Calculations on Ag1 Co1 [P4/nmm] (using the CoPt cell parameters) with r2SCAN yield a net moment of 0.90 μB/atom.
With r2SCAN+rVV10, we obtain for Bi<sub>2</sub>Te<sub>3</sub>(0001) (R-3m) with a MoP<sub>2</sub>(111) (Cmc2<sub>1</sub>) overlayer (remark: this method failed a lab check: work of separation) a work of separation of 0.554 J/m².
Calculations on Ga1 Mn1 S4 Sc1 [Pnma] with HSE06 yield a calculated band gap of 2.26 eV.
With r2SCAN+rVV10 shifted to the HSE06 gap, we obtain for Na4 Sm1 Te8 Tm3 [R-3m] (remark: 4f levels left out) a calculated onset above band gap of 1.06 eV, an onset of direct absorption at 10 per μm of 2.95 eV, a direct absorption at 589 nm of 0.15 per μm and an efficiency of an ideal solar cell 0.5 μm thick by direct absorption of 8.1 %.
With rev-vdW-DF2, we obtain for C1 Se4 Y5 [I4/m] a volume of 22.3 Å³/atom.
With r2SCAN+D3(BJ)-ATM, we obtain for K3 Lu1 O8 Ta2 [P-3m1] a lowest optical phonon at the zone centre (negative if imaginary) of -32.22 cm⁻¹, a mean electronic relative permittivity of 3.041, a long-wavelength refractive index (mean over directions) of 1.744 and a birefringence (extraordinary less ordinary index) of 0.038.
Calculations on Sb8 Sr4 Zn3 [I-42m] with HSE06 yield a calculated band gap of 0.00 eV.
With PBEsol+DMFT, we obtain for Al2 Co4 Mo1 W1 [Amm2] a largest lasting moment of a d shell in the paramagnet of 0.309 μB, a largest instantaneous moment of a d shell of 1.761 μB and a mass enhancement of the quasiparticles of 1.435.